DFT (r2SCAN) predicts that Rb$_2$TlBiO$_4$ [#82] has a mean Bader charge on rubidium atoms of 0.84 e, a mean Bader charge on thallium atoms of 1.37 e, a mean Bader charge on bismuth atoms of 1.80 e and a mean Bader charge on oxygen atoms of -1.21 e.
r²SCAN + SOC gives electrons in SrLa5F17 [P1] (remark: The electrons are so heavy that they may hop rather than move in bands, which the calculation assumes) a S at carrier concentration 1e+18 cm⁻³ and T = 300 K of -836 μV/K, a S at carrier concentration 1e+19 cm⁻³ and T = 300 K of -638 μV/K, a S at carrier concentration 1e+20 cm⁻³ and T = 300 K of -440 μV/K and a S at carrier concentration 1e+21 cm⁻³ and T = 300 K of -242 μV/K.
r²SCAN+rVV10 predicts that the (110) surface of Pd$_5$Ge [#12] has a workfunction of 5.06 eV.
r²SCAN+rVV10 gives C$_6$H$_8$O$_4$ [#2] a m$_e$* at 11° from b of 2.1 m₀ and a m$_e$* at 19° from the (100) plane normal of 5.6 m₀.
r²SCAN + SOC predicts that Sr2Pb [Pnma] (remark: The undoped crystal's own electrons and holes change the coefficient by 10 μV/K or more up to 10¹⁹ per cm³ at 600 K and up to 10²⁰ at 900 K, and the second set's often at heavier doping and lower temperature too. Those values, of which some even have their sign reversed, hang on the gap, and on giving electrons and holes the same relaxation time. r2SCAN usually makes a gap too narrow. HSE06 gives these bands a gap of 0.12 eV) has a Seebeck coefficient along c at zero doping and T = 900 K of -313 μV/K.
GLLB-SC gives Li$_7$TaO$_6$ [#146] (+0.5% (10-10) biaxial strain) (remark: doubtful) an electron effective mass m* of 3.85 m₀.
DFT (r2SCAN) gives the (11-20) surface of Mo$_4$InGeC$_2$ [#187] (film 7.8 angstroms in thickness) a workfunction of 4.22 eV.
PET-OMat-S (machine-learned potential) predicts that ordered Hf$_{0.5}$Zr$_{0.5}$Nb$_2$MoC$_3$ [#6] has an enthalpy of formation of -0.48 eV atom⁻¹.
HSE06+BSE gives MgC$_2$ [#136] an E$_b$ (lowest direct exciton) of 0.464 eV and a real part of the complex refractive index at 589 nm with excitonic effects of 2.106.
r²SCAN+rVV10 predicts that cubic ZnSe$_2$(110) with a hexagonal ZrB$_2$(10-11) overlayer has a minimum interfacial distance of 2.01 Å and an interface dipole of -0.84 eV.
hybrid DFT (HSE06) gives the oxygen self-interstitial in ScTaO$_4$ [#30] an ε(2+/0) − E$_v$ of 1.23 eV, an E$_c$ − ε(2+/0) of 4.01 eV, an ε(0/2−) − E$_v$ of 2.69 eV and an E$_c$ − ε(0/2−) of 2.55 eV.
DFT (r2SCAN) predicts that LaYO$_2$Se [#11] has an O 2p orbital occupancy per atom of 4.8, an occupied O 2p band centre relative to the VBM of -2.98 eV, a Se 4p orbital occupancy per atom of 4.8 and an occupied Se 4p band centre relative to the VBM of -1.28 eV.